First-principles data

With r²SCAN, we obtain for Cd2Zn2SeS3 [C2, #5] a unit cell volume of 368.8 Å³ and a number of formula units Z of 2.

Calculations on Si with PBEsol yield a unit cell volume of 160.4 Å³, a number of atoms in the cell of 8 and a volume per atom of 20.05 Å³.

With PET-OMAD-S (machine-learned potential), we obtain for HgCd2STe2 [Cm, #8] a unit cell volume (Z = 2) of 370.8 Å³.

With PBEsol, we obtain for Ba2In7Sn [P-4m2, #115] a unit cell volume of 294.1 Å³, a number of atoms in the cell of 10 and a volume per atom of 29.41 Å³.

Calculations on HfZr3SSe7 [P3m1, #156] with PBE+D3(BJ) yield a unit cell volume (12 atoms) of 288.0 Å³ and a volume per atom of 24.00 Å³.

With optB88-vdW, we obtain for YAu2 [I4/mmm] a unit cell volume of 126.6 Å³, a number of formula units Z of 2 and a volume per atom of 21.11 Å³.

Calculations on IrRh2Fe3Cu2 [Fmmm, #69] with MACE-MPA-0 (machine-learned potential) yield a unit cell volume of 421.0 Å³ and a number of atoms in the cell of 32.

With PBE, we obtain for Ca2RhNiIn2 [P21/m] a unit cell volume (12 atoms) of 261.8 Å³.

With MACE-MPA-0 (machine-learned potential), we obtain for PdIr [P-3m1] a unit cell volume of 118.8 Å³ and a number of formula units Z of 4.

With PBEsol, we obtain for Ga5B2N7 [R3m, #160] a unit cell volume (hexagonal axes, 42 atoms) of 412.3 Å³.

Calculations on CsCl-type VRu with SevenNet-l3i5 (machine-learned potential) yield a unit cell volume (2 atoms) of 27.40 Å³ and a volume per atom of 13.70 Å³.

Calculations on C2H4O2N2 [P21/c] with r²SCAN+rVV10 yield a unit cell volume of 171.0 Å³ and a number of formula units Z of 2.

Calculations on Rb4IBr3F4 [Amm2, #38] with HISS yield a unit cell volume of 671.7 Å³, a number of atoms in the cell of 24 and a volume per atom of 27.99 Å³.

Calculations on LiAsTeO6 [P312, #149] with r²SCAN+rVV10 yield a unit cell volume of 98.46 Å³, a number of atoms in the cell of 9 and a volume per atom of 10.94 Å³.

With r²SCAN, we obtain for BiCr2Te4 [P2/m, #10] a unit cell volume of 210.1 Å³, a number of atoms in the cell of 7 and a volume per atom of 30.01 Å³.

With PET-OMAD-S (machine-learned potential), we obtain for Mg4InSb [R-3m, #166] a unit cell volume (hexagonal axes) of 464.0 Å³ and a number of formula units Z of 3.

With PET-OMat-S (machine-learned potential), we obtain for Cu2CdGeTe4 [I-42m] a unit cell volume of 472.0 Å³ and a number of formula units Z of 2.

With MACE-MPA-0 (machine-learned potential), we obtain for PbHg2SeTe2 [I4/mmm, #139] a unit cell volume of 361.1 Å³ and a number of formula units Z of 2.

Calculations on Bi2MnSnS6 [C2/m, #12] with r²SCAN+rVV10 yield a unit cell volume of 476.8 Å³ and a number of atoms in the cell of 20.

Calculations on In2SeS [Pnma] with rev-vdW-DF2 yield a unit cell volume of 456.2 Å³, a number of formula units Z of 4 and a volume per atom of 28.51 Å³.

With r²SCAN, we obtain for YCoH3 [Cmcm] a unit cell volume (Z = 4) of 186.6 Å³ and a volume per atom of 9.330 Å³.

Calculations on Cs2SrTaO4F [P4/nmm, #129] with r²SCAN yield a unit cell volume (18 atoms) of 434.3 Å³ and a volume per atom of 24.13 Å³.

Calculations on MgAl2O4 [Imma, #74] with r²SCAN+D3(BJ)-ATM yield a unit cell volume of 258.0 Å³, a number of formula units Z of 4 and a volume per atom of 9.214 Å³.

Calculations on CsSbSeTe [R3m, #160] with HSE06 yield a unit cell volume (hexagonal axes, 12 atoms) of 429.6 Å³.